Computed values

CaYPS (space group #160) / HISS / unit cell volume (hexagonal axes, Z = 3) 279.1 Å³
La2MnCoPb2 (space group #115) / GGA-PBEsol / volume of the unit cell 149.3 Å³ / number of atoms in the cell 6
wurtzite cadmium sulphide / Stillinger-Weber (force field) / conventional cell volume 99.33 Å³ / number of atoms in the cell 4
SnCdSeTe (space group #6) / DFT-LDA / unit cell volume 211.8 Å³ / number of formula units Z 2